formula & space group & method & remark & result \\
\hline
Cu3 Sb4 Sm3 & I-43d & HSE06 hybrid DFT & - & unit cell volume (Z = 4) 902.0 Å³; volume per atom 22.55 Å³ \\
Co1 Si1 Tl1 & P2₁/m & GGA-PBEsol & - & conventional cell volume 97.30 Å³; number of formula units Z 2 \\
Au5 Ga2 Sn2 & P-1 & PET-MAD-S 1.6 (machine-learned potential) & - & cell volume 182.8 Å³; number of formula units Z 1 \\
Al4N2AsSb & P3m1 & GGA-PBEsol & - & cell volume (8 atoms) 126.5 Å³ \\
SrLu2O4 & Pnma & r²SCANh & - & conventional cell volume 388.4 Å³; number of formula units Z 4 \\
thallium bismuth disulfide (TlBiS₂) & R-3m & revPBE+D3 & - & unit cell volume (hexagonal axes) 317.9 Å³; number of atoms in the cell 12 \\
Cs1 H2 I1 & Pmmn & PET-OMAD-S (machine-learned potential) & - & unit cell volume 234.7 Å³; number of atoms in the cell 8 \\
rock-salt thorium monophosphide & - & r2SCAN meta-GGA & - & unit cell volume 202.0 Å³; number of atoms in the cell 8 \\
Fe1 N6 P3 & Ibam & r²SCAN+rVV10 & - & volume of the conventional unit cell (40 atoms) 427.2 Å³ \\
InGa3P2Sb2 & C2 & DFT-LDA & - & unit cell volume 394.5 Å³; number of atoms in the cell 16; volume per atom 24.65 Å³ \\
K1 Li1 Mn1 S2 & I-4m2 & GGA-PBEsol & not the ground state & unit cell volume 207.8 Å³; number of atoms in the cell 10 \\
Co3 Fe2 Pt3 & P4mm & GGA-PBEsol & - & unit cell volume (Z = 1) 100.2 Å³ \\
Pd5 Pt1 Sc2 & Pbam & r2SCAN meta-GGA & - & volume of the conventional unit cell 251.2 Å³; number of atoms in the cell 16; volume per atom 15.70 Å³ \\
Al1 Ba1 Ge2 Ni1 & F222 & r2SCAN meta-GGA & doubtful: it relaxed to a cell whose proportions differ from the given one's by over 8% & cell volume 426.8 Å³; number of formula units Z 4 \\
Hg2 S1 Te1 & P3m1 & DFT-LDA & - & conventional cell volume 116.5 Å³; number of formula units Z 1 \\
In1 Sc8 Zn1 Zr2 & I4/mmm & HSE06 hybrid DFT & - & conventional cell volume 561.9 Å³; number of atoms in the cell 24; volume per atom 23.41 Å³ \\